Computed values

DFT-PBE gives HfZr2SiO8 [Amm2] a cell volume V of 266.5 Å³ and a number of atoms in the cell of 24. r2SCAN+U gives LiNiO2 [P2_1/c] a cell volume V (Z = 2) of 67.04 Å³. DFT-r2SCAN predicts that Li3Sr2TaN4 [Pnnm] has a cell volume V (40 atoms) of 543.6 Å³. r2SCAN+rVV10 predicts that CsCr2NS2 [Pmm2] has a cell volume V (6 atoms) of 113.6 Å³. DFT-r2SCAN predicts that Mg3GeO [Imma] has a cell volume V of 296.3 Å³ and a number of formula units Z of 4. rVV10 predicts that RuSF [P3m1] has a cell volume V (Z = 1) of 47.41 Å³. PET-OMAD-S (machine-learned potential) predicts that CdZn2Te3 [P3m1] has a cell volume V (6 atoms) of 180.1 Å³. r2SCAN-L predicts that Ca4Fe4P4CN3 [I4mm] has a cell volume V of 434.1 Å³ and a number of formula units Z of 2. DFT-PBEsol gives ZnTi [P4/nmm] a cell volume V of 60.17 Å³ and a number of formula units Z of 2. DFT-PBEsol predicts that Au5Ag6Zn [Immm] has a cell volume V (Z = 2) of 397.5 Å³ and a volume per atom of 16.56 Å³. DFT-r2SCAN gives Hf4GaC2As [P-6m2] a cell volume V (Z = 1) of 128.2 Å³. PET-OMAD-S (machine-learned potential) gives Ba2HfZrN4 [I-4] a cell volume V of 303.1 Å³, a number of formula units Z of 2 and a volume per atom of 18.94 Å³. r2SCAN+rVV10 gives FrPbBi [Imm2] a cell volume V (Z = 4) of 522.0 Å³. DFT-HSE06 predicts that SrCdAsH [P3m1] has a cell volume V of 86.24 Å³ and a number of formula units Z of 1. rVV10 predicts that ZrSHCl [R3m] has a cell volume V (hexagonal axes, 12 atoms) of 207.6 Å³ and a volume per atom of 17.30 Å³. r2SCANh gives LaBe2H7 [P4_12_12] a cell volume V (40 atoms) of 320.4 Å³. DFT-HSE06 gives B-Ta2O5 [C2/c] a cell volume V of 336.3 Å³ and a number of formula units Z of 4. DFT-PBE gives ScNiAl2 [Pnma] a cell volume V of 257.4 Å³ and a number of formula units Z of 4. DFT-PBE predicts that EuSO4 [Cmcm] has a cell volume V of 391.2 Å³ and a number of formula units Z of 4. GFN1-xTB (tight binding) gives In4As3Bi [P-43m] a cell volume V of 250.9 Å³, a number of formula units Z of 1 and a volume per atom of 31.36 Å³. DFT-PBEsol predicts that wurtzite AlAs [P6_3mc] has a cell volume V of 91.66 Å³ and a number of atoms in the cell of 4. r2SCAN+D3(BJ)-ATM predicts that GeSi5N8 [F-43m] has a cell volume V of 472.9 Å³, a number of atoms in the cell of 56 and a volume per atom of 8.444 Å³. DFT-HSE06 gives CsAg2Cl3 [Immm] a cell volume V of 351.6 Å³ and a number of atoms in the cell of 12. DFT-PBEsol predicts that In5Sb3Se3 [Pmm2] has a cell volume V of 368.4 Å³, a number of atoms in the cell of 11 and a volume per atom of 33.49 Å³.